First-principles data

Compound; Symmetry; Method; Unit cell volume (32 atoms) [Å³]
Fe2GeO5; C2/c; r²SCAN+U; 322.9